{"compound": "Sc-Rh-Ir compound ScRh₄Ir", "space_group": "C2/m", "method": "DFT-r2SCAN", "unit cell volume (Z = 4) [Å³]": 347.0, "volume per atom [Å³]": 14.46}
{"compound": "magnesium zinc hafnium oxide (MgZnHfO₄)", "space_group": "Imma", "method": "DFT-r2SCAN", "cell volume (Z = 4) [Å³]": 325.4}
{"compound": "SSeSn", "space_group": "R3m", "method": "DFT (LDA)", "unit cell volume (hexagonal axes) [Å³]": 194.8, "number of formula units Z": 3}
{"compound": "palladium silicide (Pd₂Si)", "space_group": "P4/nmm", "method": "DFT-r2SCAN", "cell volume [Å³]": 87.57, "number of atoms in the cell": 6}
{"compound": "AsLaPdRhSn", "space_group": "P4/nmm", "method": "DFT-r2SCAN", "volume of the conventional unit cell [Å³]": 208.5, "number of atoms in the cell": 10}
{"compound": "Ge₂SbScSe₅", "space_group": "R3m", "method": "r2SCAN+rVV10", "unit cell volume (hexagonal axes) [Å³]": 674.4, "number of formula units Z": 3, "volume per atom [Å³]": 24.98}
{"compound": "rubidium uranium fluoride (RbUF₆)", "space_group": "R3̄", "method": "SevenNet-0 (machine-learned potential)", "cell volume (hexagonal axes) [Å³]": 461.9, "number of formula units Z": 3}
{"compound": "Mn-Co-Pt-Ni compound MnCoPtNi₅", "space_group": "Immm", "method": "PET-OMat-S (machine-learned potential)", "unit-cell volume [Å³]": 376.5, "number of formula units Z": 4}
{"compound": "tungsten cobalt boride (WCoB)", "space_group": "Pnma", "method": "r2SCAN+rVV10", "cell volume V (Z = 4) [Å³]": 120.2}
{"compound": "SnSi3", "space_group": "P-4m2", "method": "SevenNet-0 (machine-learned potential)", "volume of the conventional unit cell [Å³]": 93.08, "number of atoms in the cell": 4}
{"compound": "iron boride (FeB₄)", "space_group": "Pnnm", "method": "PET-OMAD-S (machine-learned potential)", "unit cell volume (10 atoms) [Å³]": 70.38}
{"compound": "Y-Ni-Ga compound Y₂NiGa₃", "space_group": "P3m1", "method": "DFT-r2SCAN", "volume of the unit cell (Z = 1) [Å³]": 117.9, "volume per atom [Å³]": 19.65}
{"compound": "BrH₃Si", "space_group": "Cmc2₁", "method": "HSE06+D3", "cell volume V (Z = 4) [Å³]": 369.0}
{"compound": "Y-Pt-Cu compound Y₂Pt₃Cu", "space_group": "P6₃/mmc", "method": "SevenNet-l3i5 (machine-learned potential)", "unit cell volume (12 atoms) [Å³]": 222.7}
{"compound": "W-Rh compound WRh", "space_group": "Pmma", "method": "DFT-PBEsol", "unit cell volume (4 atoms) [Å³]": 57.74}
{"compound": "niobium molybdenum chromium carbide (NbMoCr₃C₂)", "space_group": "Cm", "method": "r2SCAN+rVV10", "cell volume V (Z = 2) [Å³]": 149.1}